La2ThFeSb6 in C2 by r2SCAN => mass density 7.42 g/cm³, formation energy ΔEcp relative to the most competing phases 42 meV atom⁻¹, crystal binding energy relative to isolated atoms 4.23 eV/atom, density of states at the Fermi level 0.29 per eV per atom
TaNbTe4 in P2/m by r2SCAN+rVV10 => mass density 7.96 g/cm³, formation energy ΔEcp relative to the most competing phases 37 meV atom⁻¹, crystal binding energy relative to isolated atoms 4.64 eV/atom, density of states at the Fermi level 0.64 per eV per atom
ThRh2B2C in I4/mmm by r2SCAN => mass density 10.26 g/cm³, formation energy ΔEcp relative to the most competing phases -35 meV atom⁻¹, crystal binding energy relative to isolated atoms 6.88 eV/atom, density of states at the Fermi level 0.18 per eV per atom
BaPb(OH)4 in P2 by r2SCAN+rVV10 => mass density 5.27 g/cm³, formation energy ΔEcp relative to the most competing phases 66 meV atom⁻¹
Sr2La2Fe4O11 in Amm2 by PBE+U => mass density 5.72 g/cm³
HfCoGa in P-62m by r2SCAN => mass density 11.27 g/cm³, crystal binding energy relative to isolated atoms 5.16 eV/atom, density of states at the Fermi level 0.58 per eV per atom
YNi2Si2 in I4/mmm by r2SCAN => mass density 5.89 g/cm³, formation energy ΔEcp relative to the most competing phases -69 meV atom⁻¹, crystal binding energy relative to isolated atoms 5.43 eV/atom, density of states at the Fermi level 0.58 per eV per atom
AcAsTe in Pnma by r2SCAN => mass density 7.53 g/cm³, formation energy ΔEcp relative to the most competing phases -17 meV atom⁻¹, crystal binding energy relative to isolated atoms 4.38 eV/atom